Calculated properties

Within r2SCAN with HSE06 band edges, Zr incorporated on the Y sublattice in orthorhombic YBiO3 in #62 (growth conditions giving the lowest defect formation energy) is found to have a formation energy with Fermi level at valence band top (charge +1) of -1.11 eV, a formation energy with Fermi level at valence band top (charge 0) of 1.79 eV and a formation energy with Fermi level at valence band top (charge -1) of 4.32 eV.
A Mg-on-Al antisite in orthorhombic YMgAlSe4 in #74 (growth conditions giving the lowest defect formation energy) was studied in r2SCAN+rVV10 with HSE06 band edges, where its formation energy with Fermi level at valence band top (charge +3) equals 1.14 eV, its formation energy with Fermi level at valence band top (charge +2) equals 1.02 eV, its formation energy with Fermi level at valence band top (charge 0) equals 1.03 eV and its formation energy with Fermi level at valence band top (charge -1) equals 1.08 eV.
As on Sn's site in Nb2NiRuSn2 in I-42d (in the growth that favours it most) was studied in r2SCAN with HSE06 band edges (remark: further charges may be stable), where its formation energy with Fermi level at valence band top (charge +1) equals -0.05 eV and its formation energy with Fermi level at valence band top (charge 0) equals 0.51 eV.
Within r2SCAN+rVV10 with HSE06 band edges, interstitial S in stibnite Sb2S3 (growth conditions giving the lowest defect formation energy) (remark: further charges may be stable) is found to have a formation energy with Fermi level at valence band top (charge +4) of -1.22 eV, a formation energy with Fermi level at valence band top (charge +3) of -0.58 eV, a formation energy with Fermi level at valence band top (charge +2) of 0.04 eV, a formation energy with Fermi level at valence band top (charge +1) of 0.87 eV, a formation energy with Fermi level at valence band top (charge 0) of 0.98 eV and a formation energy with Fermi level at valence band top (charge -2) of 3.37 eV.
Interstitial Se in monoclinic YBiSe3 in #11 (growth conditions giving the lowest defect formation energy) was studied in r2SCAN+rVV10 with HSE06 band edges (remark: further charges may be stable), where its formation energy with Fermi level at valence band top (charge -2) equals 4.04 eV.
C on N's site in InAl7N8 in Cm (site 2a at 0.28 0 0.67, in equilibrium with the phases into which the crystal would decompose) was studied in r2SCAN with HSE06 band edges, where its formation energy with Fermi level at valence band top (charge +3) equals 3.60 eV, its formation energy with Fermi level at valence band top (charge +2) equals 4.13 eV, its formation energy with Fermi level at valence band top (charge +1) equals 3.85 eV, its formation energy with Fermi level at valence band top (charge 0) equals 4.44 eV and its formation energy with Fermi level at valence band top (charge -1) equals 6.21 eV.
Mn incorporated on the Ca sublattice in trigonal SrCa2P2 in #164 (growth conditions giving the lowest defect formation energy) was studied in r2SCAN+rVV10 with HSE06 band edges, where its formation energy with Fermi level at valence band top (charge -1) equals 2.99 eV.
Within r2SCAN with HSE06 band edges, Pb incorporated on the Bi sublattice in monoclinic Sr2Bi2O5 in #11 (2e site, x = 0.62, y = 0.25, z = 0.04, in the growth limit that most favours the defect) (remark: further charges may be stable) is found to have a formation energy with Fermi level at valence band top (charge 0) of 0.67 eV and a formation energy with Fermi level at valence band top (charge -1) of 2.09 eV.